First-principles data

formula, symmetry, functional, result
FrSnSe₂S, P-1, r²SCAN+rVV10, abs(CQ) for S 19.4 MHz; highest nuclear quadrupole resonance frequency of sulfur 10.9 MHz
Ta₂Mn₃Sn, P6₃/mmc, DFT-r2SCAN, abs(CQ) for Mn 20.5 MHz; highest nuclear quadrupole resonance frequency of manganese 6.00 MHz; electric field gradient Vzz at Sn -6.91 ×10²¹ V/m²; ηQ(Sn) 0.91
Ti₂RuIr, P4/mmm, DFT-r2SCAN, abs(CQ) for Ru 23.4 MHz; highest nuclear quadrupole resonance frequency of ruthenium 7.01 MHz
CrNi2Zn, P4/mmm, DFT-r2SCAN, abs(CQ) for Ni 3.65 MHz; highest nuclear quadrupole resonance frequency of nickel 1.83 MHz; electric field gradient Vzz at Zn -1.08 ×10²¹ V/m²; ηQ(Zn) 0.00; abs(CQ) for Zn 3.19 MHz; highest nuclear quadrupole resonance frequency of zinc 0.957 MHz
C₁₃H₁₁CoNO₆, P-1, r²SCAN+rVV10, abs(CQ) for Co 88.8 MHz; highest nuclear quadrupole resonance frequency of cobalt 18.9 MHz
La3SbN, P63/mmc, r²SCAN+rVV10, abs(CQ) for Sb 11.3 MHz; highest nuclear quadrupole resonance frequency of antimony 3.40 MHz; electric field gradient Vzz at N -0.53 ×10²¹ V/m²; ηQ(N) 0.00; abs(CQ) for N 0.264 MHz; highest nuclear quadrupole resonance frequency of nitrogen 0.198 MHz
ZnSO4, Pnma, DFT-r2SCAN, abs(CQ) for S 1.62 MHz; highest nuclear quadrupole resonance frequency of sulfur 0.928 MHz
ScCuAu₂, Pmmn, DFT-r2SCAN, abs(CQ) for Cu 8.47 MHz; highest nuclear quadrupole resonance frequency of copper 4.55 MHz
NiVSbO₆, P-31c, r²SCAN+U, abs(CQ) for V 2.25 MHz; highest nuclear quadrupole resonance frequency of vanadium 0.482 MHz; electric field gradient Vzz at Sb 4.03 ×10²¹ V/m²; ηQ(Sb) 0.00; abs(CQ) for Sb 52.9 MHz; highest nuclear quadrupole resonance frequency of antimony 15.9 MHz
Ba2BiSbO6, C2/m, DFT-r2SCAN, abs(CQ) for Bi 7.32 MHz; highest nuclear quadrupole resonance frequency of bismuth 1.20 MHz; electric field gradient Vzz at Sb -0.27 ×10²¹ V/m²; ηQ(Sb) 0.55; abs(CQ) for Sb 3.58 MHz; highest nuclear quadrupole resonance frequency of antimony 1.02 MHz
ZrTaGa, Fmmm, DFT-r2SCAN, abs(CQ) for Ta 372 MHz; highest nuclear quadrupole resonance frequency of tantalum 79.3 MHz; electric field gradient Vzz at Ga 6.64 ×10²¹ V/m²; ηQ(Ga) 0.19; abs(CQ) for Ga 27.5 MHz; highest nuclear quadrupole resonance frequency of gallium 13.8 MHz
V₄InGeN₂, P-6m2, DFT-r2SCAN, abs(CQ) for Ge 93.3 MHz; highest nuclear quadrupole resonance frequency of germanium 15.6 MHz; electric field gradient Vzz at N -0.12 ×10²¹ V/m²; ηQ(N) 0.00; abs(CQ) for N 0.059 MHz; highest nuclear quadrupole resonance frequency of nitrogen 0.044 MHz
CaAlPO, Pmc2₁, DFT-r2SCAN, abs(CQ) for O 2.53 MHz; highest nuclear quadrupole resonance frequency of oxygen 0.695 MHz
C₁₃H₁₈BrClO₃, P2₁, r²SCAN+rVV10, abs(CQ) for Cl 65.1 MHz; highest nuclear quadrupole resonance frequency of chlorine 32.5 MHz
La2Cu15Zn2, R-3m, DFT-r2SCAN, abs(CQ) for Zn 5.37 MHz; highest nuclear quadrupole resonance frequency of zinc 1.61 MHz
Hf₂ZrZn, P4/mmm, DFT-r2SCAN, abs(CQ) for Zr 5.18 MHz; highest nuclear quadrupole resonance frequency of zirconium 1.55 MHz; electric field gradient Vzz at Zn -1.70 ×10²¹ V/m²; ηQ(Zn) 0.00; abs(CQ) for Zn 5.01 MHz; highest nuclear quadrupole resonance frequency of zinc 1.50 MHz
Sr₂MgIr₃Sn₄, P-4m2, DFT-r2SCAN, abs(CQ) for Mg 2.14 MHz; highest nuclear quadrupole resonance frequency of magnesium 0.643 MHz
RbNa₂NbO₄, I-42m, DFT-r2SCAN, abs(CQ) for Na 4.94 MHz; highest nuclear quadrupole resonance frequency of sodium 2.47 MHz; electric field gradient Vzz at Nb -0.51 ×10²¹ V/m²; ηQ(Nb) 0.00; abs(CQ) for Nb 3.98 MHz; highest nuclear quadrupole resonance frequency of niobium 0.664 MHz
MgVPd₆, P4/mmm, DFT-r2SCAN, abs(CQ) for V 1.47 MHz; highest nuclear quadrupole resonance frequency of vanadium 0.314 MHz
Hf2ZrNiPd3As4, Pm, DFT-r2SCAN, abs(CQ) for Ni 4.73 MHz; highest nuclear quadrupole resonance frequency of nickel 2.45 MHz
BaSc₂Pt₂, I4/mmm, DFT-r2SCAN, abs(CQ) for Sc 15.9 MHz; highest nuclear quadrupole resonance frequency of scandium 3.41 MHz
Y₈Pd₂Cu, C2/m, DFT-r2SCAN, abs(CQ) for Cu 6.69 MHz; highest nuclear quadrupole resonance frequency of copper 3.71 MHz
SrPtPuO₆, P-31c, DFT-r2SCAN, abs(CQ) for O 6.67 MHz; highest nuclear quadrupole resonance frequency of oxygen 1.88 MHz
Ti₂NbSi, P4/mmm, DFT-r2SCAN, abs(CQ) for Nb 31.2 MHz; highest nuclear quadrupole resonance frequency of niobium 5.21 MHz; electric field gradient Vzz at Si 1.08 ×10²¹ V/m²; ηQ(Si) 0.00